First-principles data

At the r²SCAN level, a neutral vacancy on the As sublattice in VAs2 (#12) (4i site at (0.15, 0, 0.53), As-rich conditions) shows an unrelaxed E_form of 2.20 eV.
At the r²SCAN level, a neutral vacancy on the Ba sublattice in orthorhombic BaTiO3 (in the barium-rich limit) shows an unrelaxed E_form of 10.56 eV.
According to r²SCAN, a neutral vacancy on the Sn sublattice in SnWO4 (#52) (in the tin-rich limit) has an unrelaxed E_form of 4.92 eV and a change in total magnetic moment of 0.0 μB.
At the r²SCAN level, a neutral vacancy on the Au sublattice in CuAuSn (#139) (in the gold-rich limit) (remark: ends as Cu on Au's site beside a vacancy of Cu) shows an unrelaxed E_form of 1.16 eV and a change in total magnetic moment of 0.0 μB.
According to r²SCAN, a neutral vacancy on the Sr sublattice in SrPt4P6 (#15) (in the strontium-rich limit) has an unrelaxed E_form of 4.05 eV and a change in total magnetic moment of 0.0 μB.
According to r²SCAN, a neutral Mo vacancy in γ-MoC (P-6m2) (Mo-rich) has an unrelaxed E_form of 6.93 eV and a change in total magnetic moment of 0.0 μB.
At the r²SCAN level, a neutral vacancy on the Cu sublattice in CuAu-ordered CuInS2 (in the copper-rich limit) shows an unrelaxed E_form of 0.77 eV.
At the r2SCAN+rVV10 level, a neutral B vacancy in Ba3SbBO3 (P63/mmc) (B-rich) shows an unrelaxed E_form of 10.39 eV.